NaTlMnCl4 (space group P21/m) | r2SCAN+U+rVV10 | average Na Bader charge: 0.89 e | average Tl Bader charge: 0.78 e | average Mn Bader charge: 1.38 e | average Cl Bader charge: -0.76 e
monoclinic praseodymium scandium borate, for T = 300 K | r²SCAN | 100 × F_cubic/F_harmonic at classical thermal displacements: 13 | 100 × τ_4ph⁻¹/τ_total⁻¹ for heat-carrying modes: 19 | off-diagonal contribution to lattice thermal conductivity in percent: 22
MgCoFe₄O₈ (magnesium cobalt iron oxide) (space group No. 160), for T = 300 K | r2SCAN+U | cutoff frequency for 50% of the phonon heat transport: 72 cm^-1 | cutoff frequency for 90% of the phonon heat transport: 153 cm^-1
I4/mmm OsAl2(001) on Fm-3m SrO(100) | r2SCAN+rVV10 with HSE06 band edges | VBO (OsAl₂ − SrO): 3.60 eV | CBO (OsAl₂ − SrO): -0.143 eV
intermetallic Ti₂Ni (space group No. 227), iridium atom occupying a nickel lattice site, 1 out of 8 | OFR2 | DOS within ~0.4 eV of EF: 1.276 states/eV per atom
Sc₂Ir₂O₇ (scandium iridium oxide) (space group No. 227) | r²SCAN | elastic stiffness constant C11: 390 GPa | elastic stiffness constant C12: 148 GPa | elastic stiffness constant C44: 86.2 GPa
BaCa₂Zn₂Ge₂ (barium calcium zinc germanide) (space group No. 166) | r²SCAN | plasma energy ħω_p: 2.94 eV | Fermi-surface rms average of vF: 4.87 ×10⁵ m/s | ρλ: 29.2 ×10⁻¹⁶ Ω m² | ħω_p,min: 1.12 eV | maximum Drude plasma frequency: 3.52 eV | resistivity–mean free path product along the best axis: 20.7 ×10⁻¹⁶ Ω m²
Li4TaNb3O12 (space group R3), Li 1s core level, reference: lithium, in space group 229 | r²SCAN | binding energy below the valence band edge: 52.42 eV | shift in binding energy: -2.28 eV | core-level shift excluding final-state screening: -4.53 eV | core-level shift due to final-state effects: 2.25 eV